MACE-MPA-0 (machine-learned potential) run on La8CoPd3 in R-3m (remark: doubtful: it relaxed to a cell whose proportions differ from the given one's by over 8%) finished: cell volume V (hexagonal axes, Z = 3) = 1179 Å³, volume per atom = 32.74 Å³
r2SCAN+rVV10 run on RbSnSeS2 in P-1 finished: cell volume = 291.4 Å³, number of atoms in the cell = 10
PET-OMAD-S (machine-learned potential) run on NaSrPb3B3N6 in R-3m finished: conventional cell volume (hexagonal axes, Z = 3) = 632.7 Å³
DFT-r2SCAN run on MgZr2Nb5 in P4/mmm finished: unit cell volume (8 atoms) = 158.8 Å³
DFT (LDA) run on Zr2CN in P4/mmm finished: unit cell volume = 48.35 Å³, number of formula units Z = 1
PBE+D3(BJ) run on Sn2SSe3 in P3m1 finished: unit cell volume = 148.7 Å³, number of formula units Z = 1
SG4 run on MgCd2Zn2O5 in C2221 finished: volume of the conventional unit cell = 539.4 Å³, number of atoms in the cell = 40
DFT (LDA) run on Cu2CdGeS2Te2 in C2 finished: unit cell volume = 364.3 Å³, number of formula units Z = 2
DFT-r2SCAN run on Ga5P3Se2S in Pmm2 finished: cell volume V (11 atoms) = 241.9 Å³, volume per atom = 21.99 Å³
PET-MAD-S 1.6 (machine-learned potential) run on Ru7Rh3 in P3m1 finished: unit cell volume = 135.8 Å³, number of atoms in the cell = 10
r2SCAN+rVV10 run on La2GeBr2 in R-3m finished: conventional cell volume (hexagonal axes) = 501.0 Å³, number of formula units Z = 3, volume per atom = 33.40 Å³
DFT (LDA) run on In2AlGaTe4 in C2 finished: cell volume = 476.2 Å³, number of atoms in the cell = 16
DFT-PBEsol run on Ta3VIr2 in Fmm2 finished: unit cell volume (24 atoms) = 395.3 Å³
PET-MAD-S 1.6 (machine-learned potential) run on TiSiC2 in P3m1 finished: volume of the unit cell (Z = 1) = 46.85 Å³
r2SCAN+rVV10 run on CsRbAu2O2 in Amm2 finished: unit-cell volume = 336.5 Å³, number of formula units Z = 2
DFT-PBEsol run on RbCo2Se2 in I4/mmm finished: cell volume V = 198.0 Å³, number of formula units Z = 2, volume per atom = 19.80 Å³
r2SCAN+rVV10 run on Tl5LaS4 in C2/m finished: cell volume V (Z = 2) = 586.4 Å³
DFT-PBEsol run on Zn5S2Te3 in I-4m2 finished: unit-cell volume = 483.3 Å³, number of atoms in the cell = 20, volume per atom = 24.16 Å³
DFT (LDA) run on TiSi2O6 in P-31m finished: volume of the unit cell = 76.31 Å³, number of formula units Z = 1, volume per atom = 8.478 Å³
DFT-r2SCAN run on BaNi2Cu3 in P6/mmm finished: volume of the conventional unit cell = 93.61 Å³, number of formula units Z = 1, volume per atom = 15.60 Å³
r2SCAN+rVV10 run on ZrSnO4 in Cmmm finished: volume of the conventional unit cell = 149.3 Å³, number of formula units Z = 2
r2SCAN+rVV10 run on Cu2IO6 in P2 finished: cell volume V = 188.1 Å³, number of formula units Z = 2, volume per atom = 10.45 Å³
r2SCAN+U run on Ti6VO12 in P-1 finished: unit cell volume = 387.6 Å³, number of formula units Z = 2, volume per atom = 10.20 Å³
DFT-r2SCAN run on Ta3SbO9 in Pnma finished: volume of the unit cell (52 atoms) = 640.6 Å³
SevenNet-0 (machine-learned potential) run on HfCo2B2 in I4/mmm finished: volume of the unit cell = 102.0 Å³, number of atoms in the cell = 10
r2SCAN+rVV10 run on Pb(PF6)2 in P-4m2 finished: cell volume V = 209.8 Å³, number of atoms in the cell = 15
r2SCAN+rVV10 run on YbYI5 in C2/m finished: unit-cell volume = 5722 Å³, number of formula units Z = 20
DFT-r2SCAN run on In2AlN3 in P63mc finished: conventional cell volume = 165.9 Å³, number of atoms in the cell = 12, volume per atom = 13.83 Å³
DFT-PBE run on Co3BGe in I4/mcm finished: conventional cell volume (20 atoms) = 215.0 Å³
DFT-PBE run on ZrGeO4 in I-4m2 finished: volume of the conventional unit cell = 153.0 Å³, number of atoms in the cell = 12
DFT-HSE06 run on Ag2Sb in Fm-3m finished: unit cell volume = 281.1 Å³, number of formula units Z = 4, volume per atom = 23.42 Å³
DFT-r2SCAN run on Ni3Ge2 in R-3m finished: unit cell volume (hexagonal axes, 30 atoms) = 388.5 Å³, volume per atom = 12.95 Å³